{"compound": "C2H5AgN2O5(010) surface", "space_group": "P21/c", "system": "top layer Ag, then O", "method": "r²SCAN+rVV10", "mean of the two principal surface stresses (tension positive) [N/m]": -0.1}
{"compound": "Sc4Zn2InGa(0001) surface", "space_group": "R-3m", "system": "top layer a half layer of In, then Sc", "method": "r2SCAN meta-GGA", "mean of the two principal surface stresses (tension positive) [N/m]": 1.8}